Calculated properties

Formula, Space group, Theory, Unit-cell volume (Z = 1) [Å³]
CaAl2Si2, P-3m1, PET-OMat-S (machine-learned potential), 106.2